Simulation summary

Q: What does PET-MAD-S 1.6 (machine-learned potential) give for MgTiPdIn [F-43m]?
A: The cell volume V is 282.3 Å³ and the number of formula units Z is 4.

Task: estimate the GFN1-xTB (tight binding) result for SiGe [Pmna].
Answer: cell volume V 184.3 Å³ and number of formula units Z 4

Q: What does PET-OMAD-S (machine-learned potential) give for TiMo3 [P4/mmm]?
A: The volume of the conventional unit cell (Z = 1) is 60.90 Å³ and the volume per atom is 15.23 Å³.

Task: estimate the r²SCAN+rVV10 result for Sr4PbCl10 [I4/m].
Answer: cell volume V 839.7 Å³ and number of atoms in the cell 30

Task: estimate the HSE06 hybrid DFT result for LaBiFe2O6 [R32].
Answer: unit cell volume (hexagonal axes, 30 atoms) 361.8 Å³ and volume per atom 12.06 Å³

Task: estimate the r2SCAN meta-GGA result for Pb6SnTe7 [R-3m].
Answer: volume of the unit cell (hexagonal axes, 42 atoms) 1450 Å³

Task: estimate the DFT (PBE) result for Ti2Ni2AlP [R3m].
Answer: volume of the unit cell (hexagonal axes) 265.0 Å³ and number of atoms in the cell 18

Task: estimate the r2SCAN meta-GGA result for Mg2ZnAl [Amm2].
Answer: cell volume V 148.4 Å³, number of atoms in the cell 8 and volume per atom 18.55 Å³

Task: estimate the r2SCAN meta-GGA result for Pb7Ti3O20 [Cmmm].
Answer: cell volume 774.6 Å³ and number of atoms in the cell 60

Task: estimate the DFT-LDA result for Al4TeSeS2 [P3m1].
Answer: conventional cell volume 189.7 Å³, number of formula units Z 1 and volume per atom 23.71 Å³

Task: estimate the vdW-DF2 result for ScGeSe3 [Cmc21].
Answer: cell volume (Z = 4) 571.5 Å³

Task: estimate the PET-OMat-S (machine-learned potential) result for Sc2Ni4BCSi2 [Amm2].
Answer: unit cell volume 234.8 Å³ and number of formula units Z 2

Task: estimate the r²SCAN+rVV10 result for IrSiS [P2_1/c].
Answer: unit cell volume 187.3 Å³ and number of formula units Z 4

Q: What does PET-OMat-S+D3(BJ) (machine-learned potential) give for RbPt2S3 [R-3m]?
A: The unit-cell volume (hexagonal axes) is 849.4 Å³, the number of formula units Z is 6 and the volume per atom is 23.59 Å³.

Q: What does r2SCAN meta-GGA give for BaTa3Zn5 [P-3m1]?
A: The volume of the unit cell is 1494 Å³, the number of atoms in the cell is 72 and the volume per atom is 20.75 Å³.

Q: What does r2SCAN meta-GGA give for Li2Sc2CO2 [R-3m]?
A: The unit cell volume (hexagonal axes) is 216.5 Å³ and the number of formula units Z is 3.

Task: estimate the r2SCAN meta-GGA result for TiW2Ru [Immm].
Answer: unit cell volume 122.0 Å³ and number of formula units Z 2

Task: estimate the PET-MAD-S 1.6 (machine-learned potential) result for V5Pt3 [P-4m2].
Answer: volume of the conventional unit cell (8 atoms) 111.8 Å³ and volume per atom 13.98 Å³

Q: What does r2SCAN meta-GGA give for ZrTe [P-6m2]?
A: The unit-cell volume is 48.52 Å³ and the number of formula units Z is 1.

Q: What does DFT (PBE) give for Ag5HgSbO6 [P-31c]?
A: The unit cell volume (26 atoms) is 391.8 Å³.

Q: What does r²SCAN+U+rVV10 give for Cu2PdF8 [C2/m]?
A: The cell volume V is 264.2 Å³, the number of formula units Z is 2 and the volume per atom is 12.01 Å³.

Q: What does DFT (PBEsol) give for RuSbP [Pmn2_1]?
A: The unit cell volume is 105.2 Å³, the number of atoms in the cell is 6 and the volume per atom is 17.53 Å³.

Q: What does HSE06 hybrid DFT give for Na2LiMoF6 [Fm-3m]?
A: The volume of the conventional unit cell (40 atoms) is 513.0 Å³.

Task: estimate the r2SCAN meta-GGA result for Yb2MnFeO6 [P21/c].
Answer: unit cell volume (Z = 2) 216.8 Å³ and volume per atom 10.84 Å³

Q: What does DFT-LDA give for α-cristobalite SiO2 [P41212]?
A: The unit cell volume (12 atoms) is 151.6 Å³.

Task: estimate the rigid-ion Morse (force field) result for MgZnO2 [Pmmn].
Answer: unit cell volume 148.6 Å³, number of formula units Z 4 and volume per atom 9.288 Å³

Task: estimate the PBE+D3(BJ) result for Sb2Se2Te [R3m].
Answer: cell volume (hexagonal axes, 15 atoms) 417.8 Å³

Q: What does DFT-LDA give for YScP2 [P4/mmm]?
A: The unit-cell volume is 78.47 Å³, the number of formula units Z is 1 and the volume per atom is 19.62 Å³.

Task: estimate the DFT (PBEsol) result for YZnIn [P6_3/mmc].
Answer: cell volume 131.0 Å³, number of atoms in the cell 6 and volume per atom 21.84 Å³

Task: estimate the r2SCAN meta-GGA result for Nb5Te4 [I4/m].
Answer: volume of the unit cell 398.4 Å³ and number of atoms in the cell 18

Task: estimate the r2SCAN meta-GGA result for CsLaIn2I6 [R3].
Answer: unit cell volume (hexagonal axes) 1548 Å³ and number of atoms in the cell 30

Task: estimate the r2SCAN meta-GGA result for barium tellurate (BaTeO4) [P2_1/c].
Answer: conventional cell volume (24 atoms) 406.8 Å³